{"formula": "LiAlSi", "sg": "F-43m", "case": "-1% biaxial strain in the (110) plane", "xc": "DFT (LDA)", "theoretical band gap [eV]": 0.00}
{"formula": "Pb2BiNbO6", "sg": "P4/mmm", "case": "using the Ba2BiNbO6 cell parameters", "xc": "DFT-PBE", "mean nearest-neighbour distance [Å]": 2.274, "average Pb-site bond length (12 nearest neighbors) [Å]": 3.067}